AlO3Sc in C2/m
functional: PET-OMat-S (machine-learned potential)
cell volume V (20 atoms): 230.8 Å³

AlBaBeI7 in P1
functional: r²SCAN
cell volume V (Z = 2): 889.6 Å³
volume per atom: 44.48 Å³

SiBiSe3 in R-3
functional: rVV10
cell volume V (hexagonal axes, Z = 6): 842.4 Å³

Nb3GaC2 in P63/mmc
functional: r²SCAN
cell volume V: 160.2 Å³
number of atoms in the cell: 12

cubic F3KZn
functional: r²SCAN
cell volume V: 66.44 Å³
number of formula units Z: 1

F3Sc in Pm-3m
functional: optB88-vdW
cell volume V: 66.04 Å³
number of formula units Z: 1

K3Nb3O6(BO3)2 in P31m
functional: HSE
cell volume V: 264.6 Å³
number of formula units Z: 1

Co3GaMn2 in Cmmm
functional: r²SCAN
cell volume V (Z = 4): 283.2 Å³
volume per atom: 11.80 Å³

AuCl3Cs in P-1
functional: r2SCAN+rVV10
cell volume V (10 atoms): 290.9 Å³
volume per atom: 29.09 Å³

Al3As3GaP in Amm2
functional: PBEsol+D3(BJ)
cell volume V: 348.3 Å³
number of atoms in the cell: 16

AgLaOS in P3m1
functional: PET-OMAD-S+D3(BJ) (machine-learned potential)
cell volume V: 83.33 Å³
number of formula units Z: 1

Rb4NaCr3Br12 in Im-3m
functional: r2SCAN+U+rVV10
cell volume V: 1182 Å³
number of atoms in the cell: 40

BLiO2 in R-3c
functional: r²SCAN
cell volume V (hexagonal axes): 650.9 Å³
number of formula units Z: 18

SiTa2Ti in Cmcm
functional: r²SCAN
cell volume V: 269.3 Å³
number of atoms in the cell: 16

BaNb2WSe6 in P-6
functional: r2SCAN+rVV10
cell volume V (Z = 1): 252.9 Å³

ordered SnS0.25Se0.75 in R-3m
functional: LC-ωPBE+SOC
cell volume V (hexagonal axes, 24 atoms): 635.9 Å³

ZrPO4 in I41/amd
functional: r²SCAN
cell volume V: 275.0 Å³
number of atoms in the cell: 24

AgP2ScSe6 in P-31c
functional: r²SCAN
cell volume V: 512.8 Å³
number of atoms in the cell: 20

MgSe3Sr2 in Immm
functional: HSE
cell volume V (Z = 2): 328.5 Å³
volume per atom: 27.38 Å³

CuO5TeTi in C2/m
functional: r2SCAN+rVV10
cell volume V (32 atoms): 377.9 Å³

AgGe2LaMg in F222
functional: r2SCAN+SOC
cell volume V (20 atoms): 429.8 Å³
volume per atom: 21.49 Å³

Rb2NaZnF6 in Fm-3m
functional: r²SCAN
cell volume V: 595.5 Å³
number of atoms in the cell: 40
volume per atom: 14.89 Å³

Bi2Sb2S3Se3 in R3m
functional: r2SCAN+D3(BJ)
cell volume V (hexagonal axes): 796.0 Å³
number of atoms in the cell: 30
volume per atom: 26.53 Å³

Cs2AgInCl4F2 in I4/mmm
functional: GGA-PBEsol
cell volume V: 502.1 Å³
number of formula units Z: 2